compound & symmetry & theory & 298 K rms displacement ⟨u_c²⟩^(1/2) of barium atoms [Å] & u$_{rms}$ of Ba perpendicular to c at 298 K [Å] & 298 K rms displacement ⟨u_c²⟩^(1/2) of aluminum atoms [Å] & u$_{rms}$ of Al perpendicular to c at 298 K [Å] & 298 K rms displacement ⟨u_c²⟩^(1/2) of boron atoms [Å] & u$_{rms}$ of B perpendicular to c at 298 K [Å] \\
\hline
BABF & #176 & r²SCAN & 0.086 & 0.090 & 0.084 & 0.071 & 0.091 & 0.070 \\